Sr5SbP2 (I4/mcm); r2SCAN+rVV10; electron count per formula unit in the interstitial region: 0.36
La-Mg-In compound LaMg11In (C2/m); DFT (r2SCAN); electron count per formula unit in the interstitial region: 4.42
Hf4Zn (I4/mmm); DFT (r2SCAN); electron count per formula unit in the interstitial region: 0.23
Ba6Se3I2 (C2/m); r2SCAN+rVV10; electron count per formula unit in the interstitial region: 0.60
calcium yttrium silicide (Ca3Y3Si4) (Amm2); DFT (r2SCAN); electron count per formula unit in the interstitial region: 0.51
K6Br5 (C2/m); r2SCAN+rVV10; electron count per formula unit in the interstitial region: 0.53
La5Sc4Sn4 (I4/m); DFT (r2SCAN); electron count per formula unit in the interstitial region: 0.69